{"formula": "Ta5VC6", "sg": "C2/m", "xc": "PET-OMat-S (machine-learned potential)", "unit cell volume [Å³]": 262.6, "number of atoms in the cell": 24}
{"formula": "V2ZnC", "sg": "P63/mmc", "xc": "r²SCAN", "conventional cell volume [Å³]": 94.32, "number of atoms in the cell": 8}
{"formula": "LiZnP", "sg": "P4/nmm", "xc": "r²SCAN", "unit-cell volume (6 atoms) [Å³]": 96.00}
{"formula": "Zr2AgC", "sg": "R-3m", "xc": "r²SCAN", "unit cell volume (hexagonal axes) [Å³]": 208.9, "number of formula units Z": 3}
{"formula": "InGaAsSb", "sg": "Pmm2", "xc": "PBEsol", "unit cell volume [Å³]": 226.8, "number of atoms in the cell": 8, "volume per atom [Å³]": 28.34}
{"formula": "defect chalcopyrite HgGa2Se4", "sg": "I-4", "xc": "r2SCANh", "volume of the unit cell [Å³]": 364.0, "number of atoms in the cell": 14}
{"formula": "K2CoO3", "sg": "Cmcm", "xc": "r²SCAN", "volume of the unit cell (Z = 4) [Å³]": 429.6}
{"formula": "Li3GaAs2", "sg": "Cmce", "xc": "r²SCAN", "conventional cell volume [Å³]": 867.4, "number of formula units Z": 8}
{"formula": "FeTiN2", "sg": "P63/mmc", "xc": "r²SCAN", "conventional cell volume [Å³]": 76.24, "number of formula units Z": 2}
{"formula": "HgZnTe2", "sg": "P-4m2", "xc": "r2SCAN+rVV10", "unit cell volume [Å³]": 125.0, "number of formula units Z": 1}
{"formula": "ZrGa2", "sg": "P6/mmm", "xc": "LDA", "unit cell volume (Z = 1) [Å³]": 50.55, "volume per atom [Å³]": 16.85}
{"formula": "MgHf(BO3)2", "sg": "R-3", "xc": "r2SCAN+rVV10", "conventional cell volume (hexagonal axes, Z = 3) [Å³]": 291.3, "volume per atom [Å³]": 9.710}
{"formula": "cubic perovskite PbSnO3", "sg": "Pm-3m", "xc": "PET-OMat-S (machine-learned potential)", "unit-cell volume (Z = 1) [Å³]": 70.30, "volume per atom [Å³]": 14.06}
{"formula": "AgZn2F6", "sg": "P42/mnm", "xc": "r²SCAN", "unit cell volume (Z = 2) [Å³]": 224.3}
{"formula": "BaSiN2", "sg": "Cmce", "xc": "r²SCAN", "volume of the unit cell [Å³]": 487.7, "number of formula units Z": 8}
{"formula": "SrAgBi", "sg": "P63/mmc", "xc": "LDA", "conventional cell volume [Å³]": 166.9, "number of atoms in the cell": 6}
{"formula": "Tm4Nb2O11", "sg": "P1", "xc": "PBE", "unit cell volume (17 atoms) [Å³]": 208.1}
{"formula": "C3H6Se", "sg": "P21/c", "xc": "rVV10", "cell volume [Å³]": 384.9, "number of formula units Z": 4}
{"formula": "CuAu-type InGaP2", "xc": "PBEsol", "unit cell volume [Å³]": 91.42, "number of formula units Z": 1}
{"formula": "SrPdSi2Ge", "sg": "C2", "xc": "PBEsol", "volume of the conventional unit cell [Å³]": 188.1, "number of atoms in the cell": 10}
{"formula": "CaGd4Pd2Zn", "sg": "I4/mcm", "xc": "PBE+U", "unit cell volume (32 atoms) [Å³]": 839.7}
{"formula": "RuNi3SiGe", "sg": "P-6m2", "xc": "rSCAN", "volume of the unit cell (Z = 1) [Å³]": 71.59}
{"formula": "Mo4C", "sg": "P21/c", "xc": "r²SCAN", "cell volume V (Z = 16) [Å³]": 1100, "volume per atom [Å³]": 13.75}
{"formula": "SnS2", "sg": "Fd-3m", "xc": "PET-MAD-S 1.6+D3(BJ) (machine-learned potential)", "conventional cell volume (48 atoms) [Å³]": 1107}
{"formula": "HfAuIn", "sg": "F-43m", "xc": "r²SCAN", "volume of the conventional unit cell [Å³]": 264.9, "number of atoms in the cell": 12}
{"formula": "AlCu", "sg": "P21/m", "xc": "LDA", "unit cell volume [Å³]": 51.86, "number of atoms in the cell": 4}
{"formula": "SnSi7C8", "sg": "R3m", "xc": "PET-MAD-S 1.6 (machine-learned potential)", "unit-cell volume (hexagonal axes) [Å³]": 530.8, "number of atoms in the cell": 48}
{"formula": "La3V2N6", "sg": "I4/mmm", "xc": "r²SCAN", "volume of the conventional unit cell (Z = 2) [Å³]": 304.3}
{"formula": "Ir2MnSn", "sg": "I-4m2", "xc": "r²SCAN", "cell volume (8 atoms) [Å³]": 124.0}
{"formula": "Ar", "sg": "Pm-3n", "xc": "vdW-DF2", "cell volume (8 atoms) [Å³]": 303.0, "volume per atom [Å³]": 37.87}
{"formula": "rock-salt RbH", "sg": "Fm-3m", "xc": "PBEsol+D3(BJ)", "unit-cell volume (Z = 4) [Å³]": 196.5}
{"formula": "NiInO3", "sg": "R3c", "xc": "r2SCAN+U", "unit cell volume (hexagonal axes) [Å³]": 318.9, "number of formula units Z": 6}